CF-type CaAl2O4
functional: r²SCAN
formation energy from the elements: -3.29 eV atom⁻¹
experiment: CaAl2O4 (P21/c): formation enthalpy = -2321.3 kJ/mol (298 K)

SrCuAgSi2 in I-4m2, No. 119
functional: r²SCAN
formation energy from the elements: -0.31 eV atom⁻¹

tilasite (CaMg(AsO4)F), chlorine replacing oxygen (ClO), 8f site at (0.18, 0.44, 0.92), most favorable growth conditions for the defect
functional: r2SCAN with HSE06 band edges
defect formation energy at mid-gap: 1.65 eV

GaCrF6 in R-3, No. 148
functional: r2SCAN+U
volume: 11.6 Å³ per atom

Sc6SnSe5 in C2/m, No. 12
functional: r²SCAN
volume: 21.2 Å³ per atom

KCrSn2Br8 in P-1, No. 2
functional: HSE
calculated bandgap: 2.36 eV

Ti4IrCo in P4/mmm, No. 123
functional: GGA-PBEsol
volume: 14.3 Å³ per atom

La3RhBi in Cmcm, No. 63
functional: r2SCAN+rVV10
Bi 6s electron count per atom (filled states): 1.6
centroid of the occupied Bi 6s PDOS (E_F = 0): -10.76 eV
Bi 6p electron count per atom (filled states): 3.6
centroid of the occupied Bi 6p PDOS (E_F = 0): -2.34 eV

Na10SrSn12 in I-43m, No. 217
functional: r²SCAN
dE_g/dP: 22.4 meV/GPa
calculated hydrostatic deformation potential of the gap (dE_g/dlnV): -0.52 eV
calculated rate of change of the minimum vertical gap with the natural logarithm of volume: -0.55 eV
bulk modulus under hydrostatic loading: 23.2 GPa

Lu2Cu2In in P4/mbm, No. 127
functional: r²SCAN
electron–phonon mass-enhancement parameter λ: 0.45
proportion of the total e-ph coupling strength λ carried by the three lowest-lying branches: 22 %
T_c: 0.42 K
T_c^aniso: 0.49 K
critical temperature T_c estimated with McMillan's equation: 0.49 K
superconducting transition temperature from the Allen–Dynes formula: 0.50 K

Y2Rh12As7 in P-3, No. 147
functional: r²SCAN
Bader volume averaged over Y sites: 14.6 Å^3
Bader volume averaged over Rh sites: 16.4 Å^3
Bader volume averaged over As sites: 14.9 Å^3

LaPdIn in P-62m, No. 189
functional: r²SCAN
DOS(E_F): 0.91 per eV per atom

Ba2Cu2O5 in Pna2_1, No. 33, conduction-band electrons
functional: r2SCAN + spin-orbit coupling
remark: The undoped crystal's own electrons and holes change the coefficient by 10 μV/K or more up to 10¹⁸ per cm³ at 900 K, and the second set's often at heavier doping and lower temperature too. Those values hang on the gap, and on giving electrons and holes the same relaxation time. r2SCAN usually makes a gap too narrow; The electrons are so heavy that they may hop rather than move in bands, which the calculation assumes
Seebeck coefficient at 900 K and a carrier concentration of 1e+18 cm⁻³: -636 μV/K
Seebeck coefficient at 900 K and a carrier concentration of 1e+19 cm⁻³: -624 μV/K
Seebeck coefficient at 900 K and a carrier concentration of 1e+20 cm⁻³: -430 μV/K
Seebeck coefficient at 900 K and a carrier concentration of 1e+21 cm⁻³: -232 μV/K

Mg3Pt3Ga2 in P6_3/mcm, No. 193
functional: r²SCAN
bare intraband plasma frequency ħω_p: 4.63 eV
lowest principal unscreened plasma frequency: 4.51 eV
energy of the lowest plasmon mode: 13.51 eV
−Re(ε)/Im(ε) at a wavelength of 633 nm: 1.4
total solar absorptance of an opaque surface: 26 %
visible light transmittance of a 10 nm film: 31 %

AgIn(SeO3)2 in Pnma, No. 62
functional: r2SCAN + spin-orbit coupling
r2SCAN band gap with spin-orbit coupling: 3.35 eV

Sc2ZrIr9 in P4/mmm, No. 123
functional: r²SCAN
electric field gradient V_zz at Zr: -0.56 ×10²¹ V/m²
EFG asymmetry (Zr): 0.00
size of the Zr NMR quadrupolar coupling C_Q: 2.37 MHz
highest Zr NQR frequency: 0.710 MHz

cubic PbSe(111)/rhombohedral Bi2GeTe4(0001) heterostructure
functional: r2SCAN+rVV10 with HSE06 band edges
valence band discontinuity ΔE_v (positive if higher in PbSe): 0.927 eV
conduction band discontinuity ΔE_c (positive if higher in PbSe): 0.895 eV

TiRhPt3 in C2/m, No. 12
functional: r²SCAN
real part of the dielectric constant at a wavelength of 633 nm: 2.0
imaginary part of the dielectric function at 633 nm: 37

Li4SeO5 in C2/c, holes
functional: r2SCAN + spin-orbit coupling
maximum power factor per unit relaxation time (PF/τ) at 300 K: 14 ×10¹⁰ W/(m K² s)
maximum power factor per unit relaxation time (PF/τ) at 600 K: 25 ×10¹⁰ W/(m K² s)
maximum power factor per unit relaxation time (PF/τ) at 900 K: 27 ×10¹⁰ W/(m K² s)

LaY5Al4 in P4/mmm, No. 123
functional: GGA-PBEsol
remark: without LO-TO splitting
highest-frequency Γ mode without LO–TO splitting: 238 cm⁻¹

ScGe in I41/amd
functional: r²SCAN
phonon energy at 50% accumulation of the 77 K electrical resistivity: 17 meV

La3Ga4Ge2 in C2/m, No. 12
functional: r²SCAN
La 5d electron count per atom (filled states): 2.1
centroid of the occupied La 5d PDOS (E_F = 0): -1.97 eV
La 4f electron count per atom (filled states): 0.1
centroid of the occupied La 4f PDOS (E_F = 0): -1.68 eV
Ga 4s electron count per atom (filled states): 1.0
centroid of the occupied Ga 4s PDOS (E_F = 0): -6.94 eV

Ti2RuAl in P4/mmm, No. 123, 99Ru Mössbauer parameters
functional: r²SCAN
Ru Mössbauer shift δ (w.r.t. Ru metal): 0.06 mm/s
nuclear quadrupole coupling constant of ruthenium: -0.12 mm/s
electric field gradient V_zz at Ru: -1.49 ×10²¹ V/m²
EFG asymmetry (Ru): 0.00

monoclinic LaTaO4, chlorine replacing oxygen (ClO), 4e (0.45, 0.08, 0.79), under optimal growth conditions for forming this defect
functional: r2SCAN with HSE06 band edges
remark: further charges may be stable
formation energy at the VBM for charge state +1: -2.16 eV

Zn2V3O8 in C2/m, No. 12
functional: HSE
ε_∞: 5.13
real part of the refractive index: 2.26
birefringence: 0.431
reflectivity below the band gap: 0.150
electronic dipole polarizability: 19.1 Å³ per formula unit

La2Ti2O7 in Cmc2_1, No. 36, conduction-band electrons
functional: HSE06 + spin-orbit coupling
Seebeck coefficient at 900 K and a carrier concentration of 1e+18 cm⁻³: -724 μV/K
Seebeck coefficient at 900 K and a carrier concentration of 1e+19 cm⁻³: -526 μV/K
Seebeck coefficient at 900 K and a carrier concentration of 1e+20 cm⁻³: -330 μV/K
Seebeck coefficient at 900 K and a carrier concentration of 1e+21 cm⁻³: -150 μV/K

Li3Ce3TiS8 in R-3m
functional: r²SCAN
centroid of the occupied S 3p PDOS (E_F = 0): -3.27 eV

Ag2Au4Al in Cmmm, No. 65
functional: r²SCAN
interband part of Im ε(ω) at a photon energy of 3 eV: 4.3
interband part of Im ε(ω) at a photon energy of 5 eV: 4.2

CaMg3Zn8 in R3m, No. 160
functional: r²SCAN
ρ × λ (worst axis): 15.8 ×10⁻¹⁶ Ω m²

C4H8Br2O2Zn in P21/c
functional: r2SCAN+rVV10
Pugh's ratio B/G: 2.03
compressional wave velocity: 2.98 km s⁻¹
transverse sound velocity: 1.62 km s⁻¹
v_m: 1.81 km s⁻¹
Debye temperature: 236 K
minimum lattice thermal conductivity: 0.67 W/(m K)

BaTa2O6 in P-31m, No. 162, molybdenum replacing tantalum (MoTa)
functional: r2SCAN with HSE06 band edges
remark: further charges may be stable
ZPL (h⁺ capture at q = 0): 3.12 eV
lattice relaxation energy for hole capture by the 0 charge state: 1.01 eV
mean phonon energy ħω for hole capture at q = 0: 71 meV
classical barrier for nonradiative hole capture in charge state 0: 1.10 eV
emission maximum assuming radiative hole capture by a center of charge 0: 2.11 eV
emission FWHM at 300 K for hole capture in charge state 0: 0.67 eV

ScRhBi2 in P4/nmm, No. 129
functional: r²SCAN
electric field gradient V_zz at Sc: -0.11 ×10²¹ V/m²
EFG asymmetry (Sc): 0.51
size of the Sc NMR quadrupolar coupling C_Q: 0.593 MHz
highest Sc NQR frequency: 0.124 MHz